Computed values

r2SCAN run on Ca2Si3S in R-3m, #166 finished: V/N = 22.2 Å^3/atom
r2SCAN run on Ag2AsS3 in Imm2, #44 finished: Bader partial charge averaged over Ag sites = 0.45 e, Bader partial charge averaged over As sites = 0.95 e, Bader partial charge averaged over S sites = -0.62 e
r2SCAN run on ScHfZnGa in F-43m finished: Sc 3d PDOS at EF (states/eV/Sc atom) = 0.59, Hf 5d PDOS at EF (states/eV/Hf atom) = 0.80, Zn 3d PDOS at EF (states/eV/Zn atom) = 0.009, Ga 4s PDOS at EF (states/eV/Ga atom) = 0.027, Ga 4p PDOS at EF (states/eV/Ga atom) = 0.067
r2SCAN+rVV10 run on BaRb4I6 in R-3c, #167 finished: shear elastic modulus = 6 GPa, E = 15 GPa
r2SCAN run on PdNi3Ti2HfAs4 in Pm, #6 finished: Bader partial charge averaged over Hf sites = 1.67 e, Bader partial charge averaged over Ti sites = 1.45 e, Bader partial charge averaged over Ni sites = -0.17 e, Bader partial charge averaged over Pd sites = -0.60 e, Bader partial charge averaged over As sites = -0.87 e
r2SCANh run on Al3Mg8Cu4SiSe16 in P1, #1 finished: ΔHf = -1.05 eV/atom
r2SCAN+rVV10 run on C14H12ClN3OS in P-1, #2 finished: occupation n_2p per N atom = 3.5, nitrogen 2p band centre (filled states only, valence band top at zero) = -5.40 eV, occupation n_3p per S atom = 4.4, sulfur 3p band centre (filled states only, valence band top at zero) = -1.41 eV, occupation n_3p per Cl atom = 5.1, chlorine 3p band centre (filled states only, valence band top at zero) = -3.61 eV
r2SCAN+rVV10 run on C10H16N2S2 in C2/c, #15 finished: Bader partial charge averaged over C sites = 0.18 e, Bader partial charge averaged over H sites = 0.05 e, Bader partial charge averaged over N sites = -1.29 e, Bader partial charge averaged over S sites = -0.03 e